According to r2SCAN, FrZnF4 [I4/mcm] has a magnetic moment per atom of 0.00 μB per atom.
At the r²SCAN+U level, Tl2ZnFeF6 [Immm] shows a magnetic moment per atom of 0.00 μB per atom.
According to MVS, Mn3CdO4 [Pmmm] (remark: not the ground state) has a magnetic moment per atom of 1.88 μB per atom.
According to r²SCAN+U+rVV10, GeV2I6 [C2/m] has a magnetic moment per atom of 0.67 μB per atom.
At the r²SCAN+rVV10 level, ScGe2VSe6 [Fdd2] shows a magnetic moment per atom of 0.00 μB per atom.
At the r2SCAN level, Sc3Ti2Zn3 [Immm] shows a magnetic moment per atom of 0.00 μB per atom.
At the r²SCAN+U level, MgMn2Ge4O12 [C2] shows a magnetic moment per atom of 0.42 μB per atom.
At the r2SCAN level, La3CrWO6S3 [P63/m] shows a magnetic moment per atom of 0.00 μB per atom.
At the r2SCAN level, VRh6Sb [P4/mmm] shows a magnetic moment per atom of 0.00 μB per atom.
At the r²SCAN+U level, BaCaVF7 [P21/c] shows a magnetic moment per atom of 0.20 μB per atom.
At the MVS level, Y2Co8SiGe [Immm] shows a magnetic moment per atom of 1.11 μB per atom.
At the r2SCAN level, Sr7Ru8O24 [P4/mmm] (remark: the magnetic order is undecided) shows a magnetic moment per atom of 0.46 μB per atom.
At the r²SCAN+U+rVV10 level, CoMoPoO6 [P2_12_12] shows a magnetic moment per atom of 0.00 μB per atom.
According to HSE06, Rh6In3SbS4 [P2/m] has a magnetic moment per atom of 0.00 μB per atom.
At the r2SCAN level, CrGa2Sb2 [Ibam] shows a magnetic moment per atom of 0.41 μB per atom.
According to r²SCAN+U+rVV10, ZnMnBr4 [R-3m] has a magnetic moment per atom of 0.00 μB per atom.
At the r²SCAN+U level, AlTi2O4 [I-4] shows a magnetic moment per atom of 0.00 μB per atom.
At the r2SCAN level, HfPdCu2 [Pmmn] shows a magnetic moment per atom of 0.00 μB per atom.
At the r2SCAN level, NiCo5Se8 [F-43m] shows a magnetic moment per atom of 0.07 μB per atom.
At the r2SCAN level, Y2Sc4Au3C3 [C2/c] shows a magnetic moment per atom of 0.11 μB per atom.
At the LDA level, YFeGe2 [R-3m] (remark: not the ground state) shows a magnetic moment per atom of 0.00 μB per atom.
According to PBEsol, CrFe2Ni5 [I4/mmm] (remark: doubtful) has a magnetic moment per atom of 0.66 μB per atom.
At the r2SCAN level, LaNiCuGe2 [P4/nmm] shows a magnetic moment per atom of 0.00 μB per atom.
According to r2SCAN, Hf2Pd3Hg [P4mm] has a magnetic moment per atom of 0.00 μB per atom.
As measured, unstrained FeV (CuZn type, Pm-3m) has a saturation moment per atom of 0.49 μB (0 K, ordered state). According to rSCAN, CsCl-type FeV (-3% biaxial strain in the (001) plane, other dimensions held) (remark: doubtful) has a magnetic moment per atom of 0.42 μB per atom.
At the r2SCAN level, Sc6IrBi2 [P-62m] shows a magnetic moment per atom of 0.34 μB per atom.
According to r2SCAN, Ti3Fe2Pd2As4 [Pm] has a magnetic moment per atom of 0.37 μB per atom.
According to revTPSS, β-MnS [F-43m] (remark: in its own antiferromagnetic order) has a magnetic moment per atom of 0.00 μB per atom.
According to r²SCAN+rVV10, Tl2MgU2Se6 [C2/m] has a magnetic moment per atom of 0.00 μB per atom.
According to r2SCAN, Yb2TcH6 [Fm-3m] has a magnetic moment per atom of 0.00 μB per atom.
At the rev-vdW-DF2 level, MoTeSe [P-3m1] shows a magnetic moment per atom of 0.00 μB per atom.
At the r²SCAN+rVV10 level, KCaPuCl6 [P-31c] shows a magnetic moment per atom of 0.56 μB per atom.